Computed values

ordered Cs<sub>1.5</sub>Rb<sub>0.5</sub>CrO<sub>4</sub> (#164) by r2SCAN shifted to the HSE06 gap → refractive index for 589 nm light polarised normal to the c axis 1.85, index of refraction along c at a wavelength of 589 nm 1.87
kesterite Cu<sub>2</sub>ZnGeTe<sub>4</sub>, substitutional gallium on the copper site (site 1 of 2), sublattice concentration 1/10 by optB88-vdW (remark: doubtful: it includes the strain energy of another functional's geometry) → ΔE<sub>sub</sub> -0.03 eV
BaPt2As (I-42d), (110) surface, 5.5 Å film by DFT (PBEsol) → work function φ 3.94 eV
C<sub>12</sub>H<sub>22</sub>CoO<sub>6</sub> (#2) by r2SCAN+rVV10 → electric field gradient (EFG) V<sub>zz</sub> at cobalt nuclei 12.2 ×10²¹ V/m², EFG asymmetry parameter η at the Co site 0.67, modulus of the cobalt nuclear quadrupole coupling e²Qq/h 124 MHz, highest ν<sub>NQR</sub>(Co) 25.3 MHz
Al1 B10 Ta4 (#191) by r2SCAN meta-GGA → electric field gradient (EFG) V<sub>zz</sub> at aluminum nuclei 0.85 ×10²¹ V/m², EFG asymmetry parameter η at the Al site 0.00, modulus of the aluminum nuclear quadrupole coupling e²Qq/h 3.00 MHz, highest ν<sub>NQR</sub>(Al) 0.900 MHz
Pd8PtSb2 (Immm) by r2SCAN meta-GGA → elastic tensor component C<sub>11</sub> 215 GPa, elastic tensor component C<sub>12</sub> 147 GPa, elastic tensor component C<sub>13</sub> 151 GPa, elastic tensor component C<sub>22</sub> 180 GPa, elastic tensor component C<sub>23</sub> 144 GPa, elastic tensor component C<sub>33</sub> 203 GPa
Hf1 Pd7 (#139) by r2SCAN meta-GGA (remark: metallic, and in good metals electrons carry most of the heat) → K/G 2.64, v<sub>l</sub> 4.72 km s⁻¹, transverse speed of sound 2.37 km s⁻¹, average sound velocity 2.66 km s⁻¹, Debye temperature 318 K, glass limit of κ<sub>lat</sub> 0.85 W/(m K)
Ag1 Au1 Ba1 Ge1 S4 (#5) by r2SCAN+rVV10 → electric field gradient (EFG) V<sub>zz</sub> at germanium nuclei -2.24 ×10²¹ V/m², EFG asymmetry parameter η at the Ge site 0.47, modulus of the germanium nuclear quadrupole coupling e²Qq/h 10.6 MHz, highest ν<sub>NQR</sub>(Ge) 1.74 MHz
CmO(OH) (#11) by r2SCAN meta-GGA → abs(m<sub>s</sub>) on Cm (SOC) 6.21 μB
Cu1 La4 Sn8 (#25), 119Sn Mössbauer effect by r2SCAN meta-GGA → mean IS (vs. CaSnO<sub>3</sub> or SnO<sub>2</sub>) 2.13 mm/s
Be1 Cd3 Mg2 Te6 (#156), -1.5% (0001) biaxial strain by DFT (PBEsol) → directionally averaged hole effective mass (harmonic mean) 0.272 m0, E<sub>strained</sub> − E<sub>unstrained</sub> 3.306 meV atom⁻¹, average in-plane normal stress (+ tensile, − compressive) -1.055 GPa
Pd9 Sb2 Ti1 (#123) by r2SCAN meta-GGA → N(E<sub>F</sub>) with SOC 0.58 per eV per atom
Rb2Po3 (Cc), Ba substituting for Rb (site 2 of 2), 1 in 12 by HSE06 hybrid DFT (remark: doubtful: the k-mesh, or the interpolation on it, may be too coarse) → theoretical maximum gap around the Fermi energy 0.577 eV
As1 F6 Li1 (#148), substitutional germanium on the arsenic site, in the growth regime where the defect forms most readily by r2SCAN with HSE06 band edges (remark: further charges may be stable) → ΔE<sub>f</sub>(q = 0) with the Fermi energy at the VBM 0.29 eV, ΔE<sub>f</sub>(q = -1) with the Fermi energy at the VBM 4.23 eV
Al2 As2 Fe2 O9 (#55) by r2SCAN+U → density ρ 4.11 g cm⁻³, decomposition energy ΔE<sub>d</sub> (compound minus competing phases) 45 meV atom⁻¹
Al1 B1 O4 Rb2 (#174) by r2SCAN meta-GGA → mean atomic volume 18.4 Å³/atom